Calculated properties

Q: What does r²SCAN+rVV10 shifted to the HSE06 gap give for TeSeO4 (Pmmn)?
A: The onset of direct absorption at 1 per μm is 4.18 eV, the calculated onset above band gap is 0.33 eV, the onset of direct absorption at 10 per μm is 4.53 eV, the direct absorption at 589 nm is 0.00 per μm and the efficiency of an ideal solar cell 0.5 μm thick by direct absorption is 0.0 %.

Q: What does r²SCAN+rVV10 shifted to the HSE06 gap give for K2Na3TlBr6 (C2/m)?
A: The onset of direct absorption at 1 per μm is 4.63 eV, the calculated onset above band gap is 0.28 eV, the onset of direct absorption at 10 per μm is 4.90 eV, the direct absorption at 589 nm is 0.00 per μm and the efficiency of an ideal solar cell 0.5 μm thick by direct absorption is 0.0 %.

Q: What does r²SCAN+rVV10 shifted to the HSE06 gap give for TlHoGeBr6 (P312) (remark: 4f levels left out)?
A: The onset of direct absorption at 1 per μm is 4.19 eV, the calculated onset above band gap is 0.24 eV, the onset of direct absorption at 10 per μm is 4.21 eV, the direct absorption at 589 nm is 0.00 per μm and the efficiency of an ideal solar cell 0.5 μm thick by direct absorption is 0.0 %.

Task: estimate the r²SCAN+rVV10 shifted to the HSE06 gap result for LiTlThS3 (Cmcm).
Answer: onset of direct absorption at 1 per μm 3.58 eV, calculated onset above band gap 0.50 eV, onset of direct absorption at 10 per μm 3.86 eV, direct absorption at 589 nm 0.00 per μm and efficiency of an ideal solar cell 0.5 μm thick by direct absorption 1.0 %

Task: estimate the r²SCAN shifted to the HSE06 gap + spin-orbit coupling result for Cs3BaPb2Cl9 (P-3m1).
Answer: onset of direct absorption at 1 per μm 3.22 eV, calculated onset above band gap 0.05 eV, onset of direct absorption at 10 per μm 3.73 eV, direct absorption at 589 nm 0.00 per μm and efficiency of an ideal solar cell 0.5 μm thick by direct absorption 2.6 %

Q: What does r²SCAN+rVV10 shifted to the HSE06 gap give for C28H18N6O10Zn2 (P-1)?
A: The onset of direct absorption at 1 per μm is 3.70 eV, the calculated onset above band gap is 0.46 eV, the onset of direct absorption at 10 per μm is 3.77 eV, the direct absorption at 589 nm is 0.00 per μm and the efficiency of an ideal solar cell 0.5 μm thick by direct absorption is 0.8 %.

Q: What does r²SCAN shifted to the HSE06 gap give for RbKLi2S2 (P4mm)?
A: The onset of direct absorption at 1 per μm is 4.00 eV, the calculated onset above band gap is 0.09 eV, the onset of direct absorption at 10 per μm is 4.62 eV, the direct absorption at 589 nm is 0.00 per μm and the efficiency of an ideal solar cell 0.5 μm thick by direct absorption is 0.0 %.

Q: What does r²SCAN+rVV10 shifted to the HSE06 gap give for C3H7NO2 (P2_12_12_1)?
A: The onset of direct absorption at 1 per μm is 7.12 eV, the calculated onset above band gap is 0.09 eV, the onset of direct absorption at 10 per μm is 7.34 eV, the direct absorption at 589 nm is 0.00 per μm and the efficiency of an ideal solar cell 0.5 μm thick by direct absorption is 0.0 %.

Q: What does r²SCAN shifted to the HSE06 gap give for MgS (R3m)?
A: The onset of direct absorption at 1 per μm is 4.60 eV, the calculated onset above band gap is 0.07 eV, the onset of direct absorption at 10 per μm is 5.57 eV, the direct absorption at 589 nm is 0.00 per μm and the efficiency of an ideal solar cell 0.5 μm thick by direct absorption is 0.0 %.

Q: What does r²SCAN+rVV10 shifted to the HSE06 gap give for Ca2O(OH)2 (P-3m1)?
A: The onset of direct absorption at 1 per μm is 5.67 eV, the calculated onset above band gap is 0.02 eV, the onset of direct absorption at 10 per μm is 6.74 eV, the direct absorption at 589 nm is 0.00 per μm and the efficiency of an ideal solar cell 0.5 μm thick by direct absorption is 0.0 %.

Q: What does r²SCAN+rVV10 shifted to the HSE06 gap give for C14H13NO3S (P-1)?
A: The onset of direct absorption at 1 per μm is 3.77 eV, the calculated onset above band gap is 0.10 eV, the onset of direct absorption at 10 per μm is 3.77 eV, the direct absorption at 589 nm is 0.00 per μm and the efficiency of an ideal solar cell 0.5 μm thick by direct absorption is 0.3 %.

Q: What does r²SCAN shifted to the HSE06 gap give for KAsBrF3 (P-1)?
A: The onset of direct absorption at 1 per μm is 5.21 eV, the calculated onset above band gap is 0.10 eV, the onset of direct absorption at 10 per μm is 5.30 eV, the direct absorption at 589 nm is 0.00 per μm and the efficiency of an ideal solar cell 0.5 μm thick by direct absorption is 0.0 %.

Task: estimate the r²SCAN+rVV10 shifted to the HSE06 gap result for Ag2PbCdCl6 (R-3).
Answer: onset of direct absorption at 1 per μm 4.27 eV, calculated onset above band gap 0.23 eV, onset of direct absorption at 10 per μm 4.59 eV, direct absorption at 589 nm 0.00 per μm and efficiency of an ideal solar cell 0.5 μm thick by direct absorption 0.0 %

Task: estimate the r²SCAN+rVV10 shifted to the HSE06 gap result for C4H8AgNO3S2 (P2_1/c).
Answer: onset of direct absorption at 1 per μm 4.01 eV, calculated onset above band gap 0.14 eV, onset of direct absorption at 10 per μm 4.12 eV, direct absorption at 589 nm 0.00 per μm and efficiency of an ideal solar cell 0.5 μm thick by direct absorption 0.0 %

Q: What does r²SCAN+rVV10 shifted to the HSE06 gap give for C2H7N3O3 (Pna2_1)?
A: The onset of direct absorption at 1 per μm is 4.36 eV, the calculated onset above band gap is 0.41 eV, the onset of direct absorption at 10 per μm is 4.37 eV, the direct absorption at 589 nm is 0.00 per μm and the efficiency of an ideal solar cell 0.5 μm thick by direct absorption is 0.0 %.

Task: estimate the r²SCAN shifted to the HSE06 gap result for Ba9Y2Si6O24 (R-3).
Answer: onset of direct absorption at 1 per μm 6.48 eV, calculated onset above band gap 0.20 eV, onset of direct absorption at 10 per μm 6.90 eV, direct absorption at 589 nm 0.00 per μm and efficiency of an ideal solar cell 0.5 μm thick by direct absorption 0.0 %

Task: estimate the r²SCAN+rVV10 shifted to the HSE06 gap result for C10H16BrCuN4S2 (C2/c).
Answer: onset of direct absorption at 1 per μm 4.22 eV, calculated onset above band gap 0.00 eV, onset of direct absorption at 10 per μm 4.23 eV, direct absorption at 589 nm 0.00 per μm and efficiency of an ideal solar cell 0.5 μm thick by direct absorption 0.0 %

Task: estimate the r²SCAN+rVV10 shifted to the HSE06 gap result for C15H15BrO3 (P2_1).
Answer: onset of direct absorption at 1 per μm 4.23 eV, calculated onset above band gap 0.02 eV, onset of direct absorption at 10 per μm 4.72 eV, direct absorption at 589 nm 0.00 per μm and efficiency of an ideal solar cell 0.5 μm thick by direct absorption 0.0 %

Task: estimate the r²SCAN+rVV10 shifted to the HSE06 gap result for Na3ScBr6 (P-31c).
Answer: onset of direct absorption at 1 per μm 4.82 eV, calculated onset above band gap 0.01 eV, onset of direct absorption at 10 per μm 4.90 eV, direct absorption at 589 nm 0.00 per μm and efficiency of an ideal solar cell 0.5 μm thick by direct absorption 0.0 %

Q: What does r²SCAN shifted to the HSE06 gap give for Na2MgCuH5 (Cmc2_1)?
A: The onset of direct absorption at 1 per μm is 4.12 eV, the calculated onset above band gap is 0.37 eV, the onset of direct absorption at 10 per μm is 4.19 eV, the direct absorption at 589 nm is 0.00 per μm and the efficiency of an ideal solar cell 0.5 μm thick by direct absorption is 0.0 %.

Q: What does r²SCAN+rVV10 shifted to the HSE06 gap give for Rb2MoO2S2 (C2/c)?
A: The onset of direct absorption at 1 per μm is 3.15 eV, the calculated onset above band gap is 0.24 eV, the onset of direct absorption at 10 per μm is 3.20 eV, the direct absorption at 589 nm is 0.00 per μm and the efficiency of an ideal solar cell 0.5 μm thick by direct absorption is 2.8 %.

Task: estimate the r²SCAN+U shifted to the HSE06 gap result for Tl3BaMn2F9 (P-3m1).
Answer: onset of direct absorption at 1 per μm 4.31 eV, calculated onset above band gap 0.37 eV, onset of direct absorption at 10 per μm 5.81 eV, direct absorption at 589 nm 0.00 per μm and efficiency of an ideal solar cell 0.5 μm thick by direct absorption 0.0 %

Q: What does r²SCAN+rVV10 shifted to the HSE06 gap give for C10H4Ba2O9 (C2/c)?
A: The onset of direct absorption at 1 per μm is 3.77 eV, the calculated onset above band gap is 0.02 eV, the onset of direct absorption at 10 per μm is 4.02 eV, the direct absorption at 589 nm is 0.00 per μm and the efficiency of an ideal solar cell 0.5 μm thick by direct absorption is 0.3 %.

Q: What does r²SCAN shifted to the HSE06 gap give for Na2Zn3Cl8 (R-3m)?
A: The onset of direct absorption at 1 per μm is 5.76 eV, the calculated onset above band gap is 0.25 eV, the onset of direct absorption at 10 per μm is 6.40 eV, the direct absorption at 589 nm is 0.00 per μm and the efficiency of an ideal solar cell 0.5 μm thick by direct absorption is 0.0 %.